DFT (r2SCAN) run on La2Pd4ZnGa3 (P-4m2) finished: magnitude of the Zn quadrupole coupling constant = 9.50 MHz, highest Zn NQR frequency = 2.85 MHz
DFT (r2SCAN) run on ZnMnScS4 (Imma) finished: magnitude of the Mn quadrupole coupling constant = 12.8 MHz, highest Mn NQR frequency = 3.81 MHz, electric field gradient Vzz at Sc = 0.63 ×10²¹ V/m², scandium electric field gradient (EFG) asymmetry parameter = 0.96, magnitude of the Sc quadrupole coupling constant = 3.35 MHz, highest Sc NQR frequency = 0.646 MHz
r²SCAN+rVV10 run on Ca2(O2)Br3 (C2/m) finished: magnitude of the O quadrupole coupling constant = 13.7 MHz, highest O NQR frequency = 3.67 MHz
r²SCAN+rVV10 run on Sn2TeI2 (R-3m) finished: magnitude of the I quadrupole coupling constant = 24.3 MHz, highest I NQR frequency = 7.28 MHz
DFT (r2SCAN) run on Ba2NiIr3Sn4 (P-4m2) finished: magnitude of the Ni quadrupole coupling constant = 7.19 MHz, highest Ni NQR frequency = 3.59 MHz
DFT (r2SCAN) run on LaGaGe2 (P-3m1) finished: magnitude of the Ga quadrupole coupling constant = 6.96 MHz, highest Ga NQR frequency = 3.48 MHz
r²SCAN+rVV10 run on Rb2LaScS4 (P2/m) finished: magnitude of the Sc quadrupole coupling constant = 7.16 MHz, highest Sc NQR frequency = 1.48 MHz
r²SCAN+rVV10 run on Cs2Li2SnI6 (C2/m) finished: magnitude of the Li quadrupole coupling constant = 0.199 MHz, highest Li NQR frequency = 0.099 MHz, electric field gradient Vzz at Sn = 3.42 ×10²¹ V/m², tin electric field gradient (EFG) asymmetry parameter = 0.35